Within HSE06, langbeinite-type Be3Ca2Rb2F12 is found to have a theoretical Eg of 9.17 eV.
MnIr2Al4 (R-3m) was studied in MACE-MPA-0 (machine-learned potential) (remark: without LO-TO splitting), where its highest Γ-point phonon frequency equals 349 cm^-1.
Within r2SCAN, a (112) slab of Pd5Ag2Sb (palladium silver antimonide) (I4/mmm, No. 139) is found to have a work function of 4.53 eV.
Cd2TeSe (R3m, No. 160) was studied in r2SCAN+rVV10, where its bulk modulus divided by modulus of rigidity equals 3.41, its vl equals 3.40 km/s, its shear wave velocity equals 1.56 km/s, its average acoustic velocity equals 1.76 km/s, its θ_Debye equals 166 K and its minimal lattice thermal conductivity (k_min) equals 0.36 W m⁻¹ K⁻¹.
A (0001) slab of BaPdTe (barium palladium telluride) (P6_3/mmc, No. 194) (top layer half a layer of Ba, then PdTe, from the bulk band edges) was studied in HSE06 (remark: The ionisation energy lies outside the usual range, so it may be wrong), where its surface electron affinity equals 0.61 eV.
Ti4SiBi2 (I4/mcm, No. 140) was studied in r2SCAN, where its Ti spin moment magnitude (with SOC) equals 0.48 μ_B.
Within r2SCAN, Sc6AuSb2 (P-62m) is found to have a net spin moment with SOC of 5.36 μB per formula unit.
Cs2URe3O12 (cesium uranium rhenium oxide) (R-3m, No. 166) was studied in r2SCAN+U, where its U magnetic moment equals 0.07 μ_B and its Re magnetic moment equals 0.39 μ_B.